Computed values

crystal & symmetry & functional & N(E$_F$) [per eV per atom] \\
\hline
Ge5As2Te8 & P-3m1 & r2SCAN+rVV10 & 0.004 \\
CsNiPu$_2$Se$_4$ & Cmcm & r2SCAN+rVV10 & 0.33 \\
RbLiPaTe$_4$ & P2$_1$/m & r2SCAN+rVV10 & 0.15 \\
Sc8PSe4S3 & R-3m & DFT-r2SCAN & 0.48 \\
LaRhC$_2$ & Amm2 & DFT-r2SCAN & 0.15 \\
BiCoFeO$_5$ & Pbam & r2SCAN+U & 0.17 \\
Ti4GaCN2 & P63/mmc & DFT-r2SCAN & 0.50 \\
Mg$_3$Ir & Pnma & DFT-r2SCAN & 0.32 \\
Hf$_4$Co$_7$Si$_6$ & Im$\bar{3}$m & DFT-r2SCAN & 0.35 \\
Sc$_3$RhCu$_2$ & P$\bar{3}$m1 & DFT-r2SCAN & 0.62 \\
michenerite (BiPdTe) & - & r2SCAN+rVV10 & 0.46 \\
Ti$_2$TaSb & Ama2 & DFT-r2SCAN & 0.84 \\